When monoclinic WMoZr6N12 (Cm) is calculated with HSE, the unit cell volume is 493.7 Å³ and the number of formula units Z is 2.
When orthorhombic Sn7Mn2Nd3 (Cmmm) is calculated with GGA-PBE, the unit cell volume is 612.7 Å³ and the number of atoms in the cell is 24.
We ran PET-OMAD-S+D3(BJ) (machine-learned potential) on monoclinic Ga4CaO7 (C2/c) and found that its unit cell volume is 638.3 Å³ and its number of atoms in the cell is 48.
We ran GGA-PBEsol on tetragonal PbIn4Au2 (I4mm) and found that its unit cell volume is 325.0 Å³, its number of atoms in the cell is 14 and its volume per atom is 23.22 Å³.
When O1-TiLiS2 is calculated with GGA-PBEsol, the unit cell volume is 61.02 Å³ and the number of formula units Z is 1.
When triclinic Ca3Mg2FeC6O18 (P-1) is calculated with r²SCAN+U, the unit cell volume is 322.5 Å³, the number of atoms in the cell is 30 and the volume per atom is 10.75 Å³.
We ran r²SCAN+rVV10 on triclinic SrNaAs3O9 (P-1) and found that its unit cell volume is 402.1 Å³, its number of atoms in the cell is 28 and its volume per atom is 14.36 Å³.
When LiNiRuO4 (P2/m) is calculated with r²SCAN+U, the unit cell volume (Z = 1) is 74.90 Å³ and the volume per atom is 10.70 Å³.
We ran r²SCAN on tetragonal MoTa4C4 (I4/m) and found that its unit cell volume (18 atoms) is 214.2 Å³.
When alpha-Ti (P63/mmc) is calculated with GGA-PBEsol, the unit cell volume (2 atoms) is 33.38 Å³.
We ran SevenNet-0+D3(BJ) (machine-learned potential) on orthorhombic Mg4Ba4AsP3O2 (Amm2) and found that its unit cell volume (Z = 2) is 635.3 Å³ and its volume per atom is 22.69 Å³.
When tetragonal AgCa (P4/mmm) is calculated with PET-OMat-S (machine-learned potential), the unit cell volume (Z = 1) is 51.51 Å³ and the volume per atom is 25.75 Å³.
When tetragonal Al2W2NbTi3 (I4mm) is calculated with PET-OMAD-S (machine-learned potential), the unit cell volume is 255.5 Å³ and the number of formula units Z is 2.
We ran r²SCAN on tetragonal Co6MoNb (P4/mmm) and found that its unit cell volume (8 atoms) is 94.63 Å³.
When Z-phase TaCrN (P4/nmm) is calculated with r²SCAN, the unit cell volume (Z = 2) is 66.14 Å³ and the volume per atom is 11.02 Å³.
When GaMo2C MAX phase (P63/mmc) is calculated with HSE, the unit cell volume (8 atoms) is 104.4 Å³.
When TiPd4Zn3 (P21) is calculated with r²SCAN, the unit cell volume (16 atoms) is 230.9 Å³.
We ran LDA on eskolaite (Cr2O3) and found that its unit cell volume (hexagonal axes, 30 atoms) is 265.9 Å³ and its volume per atom is 8.864 Å³.
When SrCaAg2 (Amm2) is calculated with BEEF-vdW, the unit cell volume (8 atoms) is 246.6 Å³ and the volume per atom is 30.83 Å³.
When V4PdPt5 (P4/mmm) is calculated with r²SCAN, the unit cell volume is 143.7 Å³, the number of formula units Z is 1 and the volume per atom is 14.37 Å³.
When orthorhombic Sn2HfBa3O9 (Cmmm) is calculated with SevenNet-l3i5 (machine-learned potential), the unit cell volume (30 atoms) is 441.9 Å³.
When trigonal Sn4SSe7 (P3m1) is calculated with PBE+D3(BJ), the unit cell volume is 287.6 Å³ and the number of formula units Z is 1.
We ran GGA-PBEsol on tetragonal ordered Ba0.8Ca0.2Se (I4/mmm) and found that its unit cell volume is 668.0 Å³, its number of atoms in the cell is 20 and its volume per atom is 33.40 Å³.
When orthorhombic Rb2Te3 (Pnma) is calculated with r²SCAN+rVV10, the unit cell volume is 799.2 Å³ and the number of atoms in the cell is 20.
When cubic ZnAuLaCa (F-43m) is calculated with SCAN+rVV10, the unit cell volume (Z = 4) is 392.6 Å³.
We ran GGA-PBEsol on monoclinic IrK2O4 (C2/m) and found that its unit cell volume (Z = 2) is 203.1 Å³ and its volume per atom is 14.50 Å³.
We ran LDA on monoclinic InAl2GaAsBi3 (Pm) and found that its unit cell volume is 238.5 Å³ and its number of atoms in the cell is 8.
When orthorhombic ordered Sn0.3125Ge0.6875 (Pmm2) is calculated with GFN1-xTB (tight binding), the unit cell volume (16 atoms) is 425.4 Å³.
When orthorhombic Ti2GeO6 (Ibam) is calculated with r²SCAN, the unit cell volume is 620.3 Å³ and the number of atoms in the cell is 36.
We ran r²SCAN on monoclinic CuMgF4 (P21/c) and found that its unit cell volume (12 atoms) is 133.2 Å³.
We ran r²SCAN on Ti3RhN (Cmcm) and found that its unit cell volume (20 atoms) is 267.4 Å³ and its volume per atom is 13.37 Å³.
When orthorhombic Cd4S2SeTe (Pmm2) is calculated with r²SCAN, the unit cell volume is 228.5 Å³, the number of formula units Z is 1 and the volume per atom is 28.56 Å³.